Simulation summary

## YAu3Ga2 in C2/m
DFT (r2SCAN) results
elastic constant C44: 33.2 GPa
elastic constant C55: 18.6 GPa
elastic constant C66: 48.8 GPa
elastic constant C15: -2.6 GPa
elastic constant C25: -7.2 GPa
elastic constant C35: 15.7 GPa

## NbPtAu in Cmcm, No. 63
DFT (r2SCAN) results
elastic constant C11: 383 GPa
elastic constant C12: 166 GPa
elastic constant C13: 118 GPa
elastic constant C22: 344 GPa
elastic constant C23: 154 GPa
elastic constant C33: 394 GPa